MACE-MPA-0 (machine-learned potential) run on monoclinic CrLaOSe₂ in C2/m, #12 finished: volume of the unit cell (20 atoms) = 397.2 Å³
DFT-PBEsol run on CaTiO3 in P4mm (remark: doubtful: it relaxed to a cell whose proportions differ from the given one's by over 8%) finished: unit cell volume = 58.47 Å³, number of atoms in the cell = 5
MACE-MPA-0 (machine-learned potential) run on tetragonal Al₂TiSi in I4̄m2, #119 finished: volume of the conventional unit cell (Z = 2) = 118.6 Å³, volume per atom = 14.83 Å³
PBE+D3(BJ) run on MoTaS2Se2 in P3m1 finished: cell volume = 115.4 Å³, number of formula units Z = 1
AM05 run on TiNbIn2 in P4/mmm finished: unit cell volume (4 atoms) = 74.40 Å³, volume per atom = 18.60 Å³
r2SCAN+D3(BJ) run on monoclinic Bi₅Sb₃Se₁₂ in Pm, #6 finished: unit cell volume (20 atoms) = 561.7 Å³
r2SCAN+rVV10 run on tetragonal Cu₂GdSi₂ in I4/mmm, #139 finished: unit cell volume = 156.1 Å³, number of atoms in the cell = 10
DFT-PBEsol run on triclinic ordered Zn₁.₅Hg₀.₅WO₄ in P1, #1 finished: volume of the conventional unit cell (14 atoms) = 193.5 Å³
r2SCAN+U+rVV10 run on orthorhombic Mn₂CaO₄ in Cmcm, #63 finished: unit cell volume = 295.4 Å³, number of formula units Z = 4, volume per atom = 10.55 Å³
HISS run on tetragonal TiSiC₂ in P4̄m2, #115 finished: conventional cell volume (Z = 1) = 46.10 Å³, volume per atom = 11.52 Å³
AM05 run on orthorhombic CdSiPBi in I2₁2₁2₁, #24 finished: unit cell volume (Z = 4) = 423.4 Å³
DFT-r2SCAN run on trigonal CuMgYP₂ in P3m1, #156 finished: conventional cell volume = 94.60 Å³, number of atoms in the cell = 5
DFT-r2SCAN run on monoclinic ZnSe₆ in C2, #5 finished: unit cell volume = 357.0 Å³, number of atoms in the cell = 14, volume per atom = 25.50 Å³
DFT-r2SCAN run on Ag7Ge in Fm-3m finished: cell volume V = 554.2 Å³, number of atoms in the cell = 32, volume per atom = 17.32 Å³
SevenNet-l3i5 (machine-learned potential) run on orthorhombic ordered Mg₀.₇₅Hg₀.₂₅S in Cmmm, #65 finished: unit-cell volume = 306.4 Å³, number of atoms in the cell = 16
SevenNet-l3i5 (machine-learned potential) run on orthorhombic La₂Si in Cmcm, #63 (remark: doubtful: it relaxed to a cell whose proportions differ from the given one's by over 8%) finished: unit cell volume = 359.2 Å³, number of formula units Z = 4
r2SCAN+U run on orthorhombic CrLiGeO₄ in Pmc2₁, #26 finished: unit cell volume = 133.1 Å³, number of atoms in the cell = 14
DFT-r2SCAN run on orthorhombic WV₂C₂ in Cmc2₁, #36 finished: cell volume V = 206.3 Å³, number of atoms in the cell = 20, volume per atom = 10.32 Å³
PET-MAD-S 1.6 (machine-learned potential) run on monoclinic Y₅LaN₆ in C2/m, #12 finished: volume of the unit cell (24 atoms) = 367.9 Å³, volume per atom = 15.33 Å³
DFT-r2SCAN run on tetragonal Pd₆TmSb in P4/mmm, #123 finished: conventional cell volume (8 atoms) = 131.5 Å³, volume per atom = 16.44 Å³
DFT-r2SCAN run on rhombohedral Al₂Co₆ZrY₃ in R3m, #160 finished: unit cell volume (hexagonal axes) = 554.3 Å³, number of formula units Z = 3
DFT-r2SCAN run on fcc copper finished: unit-cell volume (4 atoms) = 45.95 Å³
MACE-MPA-0 (machine-learned potential) run on tetragonal OsCoSr₂O₆ in I4/m, #87 finished: unit-cell volume (20 atoms) = 255.5 Å³
DFT-r2SCAN run on monoclinic Ni₄V₃As₄ in Pm, #6 finished: volume of the conventional unit cell (Z = 1) = 153.9 Å³
rVV10 run on diamond-cubic germanium in Fd3̄m, #227 finished: unit cell volume (8 atoms) = 199.6 Å³
DFT-r2SCAN run on rhombohedral NiCoW₂Si₂ in R3̄m, #166 finished: volume of the unit cell (hexagonal axes, Z = 3) = 261.7 Å³, volume per atom = 14.54 Å³
DFT-HSE06 run on K2ZrTaS6 in Fm-3m finished: unit cell volume (40 atoms) = 956.1 Å³
DFT-r2SCAN run on tetragonal PbLaO₂Br in I4mm, #107 finished: cell volume V (10 atoms) = 223.4 Å³
DFT-r2SCAN run on monoclinic Sc₈As₄Se₃ in C2/m, #12 finished: unit-cell volume (30 atoms) = 639.9 Å³
r2SCAN+rVV10 run on tetragonal hafnium dinitrate oxide in I4̄, #82 finished: volume of the conventional unit cell (Z = 8) = 1116 Å³
DFT (LDA) run on InAlTeO6 in P312 finished: unit cell volume (9 atoms) = 97.02 Å³, volume per atom = 10.78 Å³
DFT-r2SCAN run on monoclinic Au₄PdBa₇ in Cm, #8 finished: volume of the conventional unit cell (24 atoms) = 955.4 Å³